Simulation summary

With ensemble Monte Carlo (on r2SCAN's valleys corrected by HSE06), we obtain for Cd<sub>3</sub>GeLi<sub>2</sub>SSe<sub>2</sub>Te<sub>3</sub> (Cm) (remark: with couplings borrowed from higher states) an electron v<sub>d</sub> (100 kV/cm) of 0.16 10⁷ cm/s.